With PBEsol, we obtain for TaPt2 (space group #139) a frequency of the lowest Γ-point optical mode (negative values denote imaginary frequencies) of 112.2 cm⁻¹, a linear CTE α_avg (300 K) of 8.275 ppm/°C, an in-plane (⊥ c) coefficient of linear thermal expansion at 300 K of 8.587 ppm/°C, a CTE ∥ c at 300 K of 7.651 ppm/°C, a thermodynamic Grüneisen parameter γth at 300 K of 2.691 and a Cp (300 K) of 75.12 J/(mol K).
Calculations on Hf2BeGeTe (space group P-6m2) (element: Ge) with r²SCAN+rVV10, harmonic, at constant volume yield a r²SCAN-calculated harmonic lattice heat capacity Cv at 298 K of 109.5 J/(mol K).
Calculations on Na3NbO4 (space group #217) (element: O) with harmonic phonons in HSE06 (as a correction to r²SCAN's) yield an upper edge divided by lower edge of the lowest-frequency gap in the HSE06 phonon spectrum (set to 1 without a gap) of 1.03, a vibrational zero-point energy (ZPE) with the HSE06 hybrid functional of 60.0 meV atom⁻¹, a phonon entropy at 298 K calculated with the HSE06 hybrid functional of 166.4 J/(mol K), a HSE06 harmonic constant-volume heat capacity CV at 298 K of 160.0 J/(mol K), an average vibrational frequency of oxygen atoms with the HSE06 hybrid functional of 425 cm⁻¹ and a HSE06 mean force constant of O of 200 N/m.
Calculations on Sn2TiTe2Se4 (space group #12) (-1% isotropic strain within the (001) plane) with PBEsol+DMFT yield a Sommerfeld constant of 9.153 mJ/(mol K²).
With r2SCAN, we obtain for Sc2CuAs (space group P21/m) an E_hull of 90 meV atom⁻¹, an E_coh of 4.55 eV per atom, a DOS at the Fermi level of 0.76 per eV per atom, a bare electronic specific heat coefficient γ of 7.16 mJ/(mol K²) and a crystal density of 5.18 g/cm³.
Calculations on the (001) face of La3FeC3 (space group #63) (10.9 Å thick film) with PBEsol+DMFT yield a Sommerfeld constant of 14.000 mJ/(mol K²).
Calculations on C15 HfCr2 with r2SCAN yield a S_vib at 50 K of 6.9 J/(mol K), a S_vib at 100 K of 27.9 J/(mol K), a S_vib at 200 K of 66.3 J/(mol K), a S_vib at 298 K of 93.3 J/(mol K), a S_vib at 600 K of 143.7 J/(mol K) and a S_vib at 1000 K of 181.5 J/(mol K).
With PBEsol+DMFT, we obtain for Hf3NbRh12 (space group #229) a Sommerfeld constant of 28.43 mJ/(mol K²).
Calculations on V4SnC2As (space group P-6m2) with r2SCAN yield an E_hull of 52 meV atom⁻¹, an E_coh of 5.51 eV per atom, a DOS at the Fermi level of 0.52 per eV per atom, a bare electronic specific heat coefficient γ of 9.84 mJ/(mol K²), a crystal density of 6.92 g/cm³ and a formation enthalpy with spin-orbit coupling of -0.509 eV per atom.
With PBEsol+DMFT, we obtain for ScHf2Fe9 (space group #166) (+1.5% isotropic strain within the (0001) plane) a Sommerfeld constant of 179.0 mJ/(mol K²).
Calculations on Li9SrCd3 (space group #12) with r2SCAN yield an E_hull of 11 meV atom⁻¹, an E_coh of 1.63 eV per atom, a DOS at the Fermi level of 0.38 per eV per atom, a bare electronic specific heat coefficient γ of 11.7 mJ/(mol K²) and a crystal density of 2.81 g/cm³.
With r²SCAN+rVV10, we obtain for Ca2GaBr (space group #11) an E_hull of 0.0 meV atom⁻¹, an E_coh of 3.40 eV per atom, a DOS at the Fermi level of 0.13 per eV per atom, a bare electronic specific heat coefficient γ of 1.20 mJ/(mol K²) and a crystal density of 3.55 g/cm³.
With r2SCAN, we obtain for Cu2TaGe (space group P4/mmm) an E_hull of 120 meV atom⁻¹, an E_coh of 4.97 eV per atom, a DOS at the Fermi level of 0.33 per eV per atom, a bare electronic specific heat coefficient γ of 3.08 mJ/(mol K²), a crystal density of 11.33 g/cm³ and a formation enthalpy with spin-orbit coupling of -0.060 eV per atom.
With r²SCAN, quasi-harmonic to first order, at constant pressure, with the electrons' part, if any, we obtain for LaNi2P2 (space group #139) (remark: relaxed again to a c axis 9% longer than its try's) a r2SCAN isobaric heat capacity at 300 K of 117.5 J/(mol K).
Calculations on Ta2CoRh5 (space group #55) with r2SCAN yield an E_hull of 4 meV atom⁻¹, an E_coh of 6.54 eV per atom, a DOS at the Fermi level of 0.49 per eV per atom, a bare electronic specific heat coefficient γ of 9.20 mJ/(mol K²), a crystal density of 13.72 g/cm³ and a formation enthalpy with spin-orbit coupling of -0.559 eV per atom.
With r²SCAN+U, we obtain for K2MnCl6 (space group #225) a S_vib at 50 K of 62.1 J/(mol K), a S_vib at 100 K of 145.8 J/(mol K), a S_vib at 200 K of 269.1 J/(mol K), a S_vib at 298 K of 351.0 J/(mol K), a S_vib at 600 K of 503.1 J/(mol K) and a S_vib at 1000 K of 616.5 J/(mol K).
With PBEsol+DMFT, we obtain for Y2Co3Al (space group R-3m) a Sommerfeld constant of 16.530 mJ/(mol K²).
With PBEsol+DMFT, we obtain for FeAuSb4 (space group #10) a Sommerfeld constant of 9.588 mJ/(mol K²).
Calculations on InTiF4 (space group #15) with PET-OMat, harmonic, on a structure that the potential relaxed and DFT didn't yield an upper edge divided by lower edge of the lowest-frequency gap in the phonon spectrum computed with a machine-learning force field (1 without a gap) of 1, a zero-point energy from a machine-learned potential of 39.6 meV atom⁻¹ and a vibrational entropy at 298 K from a machine-learning potential of 193.2 J/(mol K).
Calculations on HfMoNb (space group #129) with PBEsol+DMFT yield a Sommerfeld constant of 8.640 mJ/(mol K²).
With r²SCAN+rVV10, we obtain for YAsTe (space group #129) an E_hull of 47 meV atom⁻¹, an E_coh of 4.65 eV per atom, a DOS at the Fermi level of 0.32 per eV per atom, a bare electronic specific heat coefficient γ of 2.22 mJ/(mol K²), a crystal density of 6.48 g/cm³ and a formation enthalpy with spin-orbit coupling of -1.341 eV per atom.
With r2SCAN, we obtain for Hf4ZrIn (space group #12) an E_hull of 85 meV atom⁻¹, an E_coh of 5.65 eV per atom, a DOS at the Fermi level of 1.03 per eV per atom, a bare electronic specific heat coefficient γ of 14.64 mJ/(mol K²), a crystal density of 11.47 g/cm³ and a formation enthalpy with spin-orbit coupling of -0.067 eV per atom.
Calculations on CdInSbS (space group #160) with r²SCAN+rVV10 yield an E_hull of 70 meV atom⁻¹, an E_coh of 2.89 eV per atom, a DOS at the Fermi level of 0.007 per eV per atom, a bare electronic specific heat coefficient γ of 0.072 mJ/(mol K²), a crystal density of 5.28 g/cm³ and a formation enthalpy with spin-orbit coupling of -0.423 eV per atom.
With PBEsol+DMFT, we obtain for TiAg5 (space group #123) (fixed HfAg5 cell) a Sommerfeld constant of 16.074 mJ/(mol K²).
With r2SCAN, we obtain for Sc5NbC4 (space group #12) an E_hull of 18 meV atom⁻¹, an E_coh of 6.35 eV per atom, a DOS at the Fermi level of 0.32 per eV per atom, a bare electronic specific heat coefficient γ of 7.5 mJ/(mol K²) and a crystal density of 4.07 g/cm³.
With r2SCAN, we obtain for La2MnPt7P3 (space group #119) an E_hull of 0.0 meV atom⁻¹, an E_coh of 5.78 eV per atom, a DOS at the Fermi level of 0.40 per eV per atom, a bare electronic specific heat coefficient γ of 12.1 mJ/(mol K²), a crystal density of 12.95 g/cm³ and a formation enthalpy with spin-orbit coupling of -1.056 eV per atom.
With r2SCAN, we obtain for TaMn4Al (space group #216) an E_hull of 87 meV atom⁻¹, an E_coh of 4.16 eV per atom, a DOS at the Fermi level of 0.75 per eV per atom, a bare electronic specific heat coefficient γ of 10.62 mJ/(mol K²), a crystal density of 8.93 g/cm³ and a formation enthalpy with spin-orbit coupling of -0.083 eV per atom.
Calculations on Cr4Mn2CAs (space group #164) with PBEsol+DMFT yield a Sommerfeld constant of 24.736 mJ/(mol K²).
With r²SCAN+rVV10, we obtain for Gd2Cl3 (space group #12) a heat capacity Cv at 50 K of 42.5 J/(mol K), a heat capacity Cv at 100 K of 85.0 J/(mol K), a heat capacity Cv at 200 K of 112.0 J/(mol K), a heat capacity Cv at 298 K of 118.5 J/(mol K), a heat capacity Cv at 600 K of 123.0 J/(mol K) and a heat capacity Cv at 1000 K of 124.0 J/(mol K).
With r2SCAN, we obtain for Mg4Au2Sn (space group #166) an E_hull of 80 meV atom⁻¹, an E_coh of 2.81 eV per atom, a DOS at the Fermi level of 0.32 per eV per atom, a bare electronic specific heat coefficient γ of 5.32 mJ/(mol K²), a crystal density of 6.93 g/cm³ and a formation enthalpy with spin-orbit coupling of -0.397 eV per atom.
Calculations on Ni4Be8Si (space group #87) with r²SCAN, harmonic yield an ω_upper/ω_lower of the lowest phonon gap (r2SCAN, 1 if none) of 1.04, a zero-point energy EZP from r2SCAN phonons of 71.1 meV atom⁻¹, a phonon entropy at 298 K calculated with r2SCAN of 209 J/(mol K) and a volumetric heat capacity at 298 K in the harmonic approximation (r2SCAN) of 3.53 MJ/(m³·K).
Calculations on Sc8Al2Sn (space group C2/m) with r2SCAN yield an E_hull of 69 meV atom⁻¹, an E_coh of 4.21 eV per atom, a DOS at the Fermi level of 0.60 per eV per atom, a bare electronic specific heat coefficient γ of 15.7 mJ/(mol K²), a crystal density of 3.61 g/cm³ and a formation enthalpy with spin-orbit coupling of -0.329 eV per atom.